Q: What does DFT (r2SCAN) give for NiPd3Ge4 [Pm]?
A: The unit cell volume is 123.7 Å³ and the number of atoms in the cell is 8.

Q: What does DFT (r2SCAN) give for orthorhombic Ni₃Zr₂ [No. 43]?
A: The unit cell volume is 601.6 Å³ and the number of formula units Z is 8.

Q: What does PET-OMat-S (machine-learned potential) give for orthorhombic NbHfC [No. 31]?
A: The unit cell volume is 92.23 Å³ and the number of formula units Z is 2.

Q: What does B3LYP give for cubic Pt₃Ho [No. 221]?
A: The unit cell volume (Z = 1) is 71.32 Å³ and the volume per atom is 17.83 Å³.